DFT results

Co2Al9 (001) [P21/c] on a PbSe (100) [Fm-3m] substrate
functional: r2SCAN+rVV10
remark: this method failed a lab check: work of separation
separation work: 1.12 J/m²

N2SeZr2 [P63/mmc]
functional: r2SCAN meta-GGA
ω_max: 677 cm⁻¹
maximum longitudinal phonon frequency at the Gamma point: 658 cm⁻¹
average phonon frequency ⟨ω⟩: 322 cm⁻¹
equivalent Debye temperature for the first phonon frequency moment: 618 K
widest gap in the phonon density of states: 43 cm⁻¹
zero-point energy: 60.0 meV/atom

AgAsO4Zn [I-4]
functional: PBEsol+D3(BJ)
average electron effective mass: 0.40 m₀

Ag2F8LaSc [I4/mmm]
functional: HSE06+BSE
remark: doubtful
binding energy E_b of the lowest-energy direct exciton: 1.702 eV
real part of the complex refractive index at 589 nm with excitonic effects: 1.638

NbRh3 [P63/mmc]
functional: DFT-LDA
remark: doubtful: it includes the strain energy of another functional's geometry
ΔE_f: -0.53 eV per atom

PdNi2Tl [P4/mmm]
functional: BLYP
ΔE_f: 0.17 eV per atom

Fe2O5Pd [C2/c]
functional: r2SCAN+U
electron effective mass along [001]: 0.86 m₀
m_e*[010]: 1.1 m₀
electron effective mass m* parallel to the reciprocal axis a*: 1.5 m₀

Be2Cd3SSe4 [I-4m2], +1.5% biaxial strain in the (001) plane
functional: mBJ
calculated smallest direct gap: 2.219 eV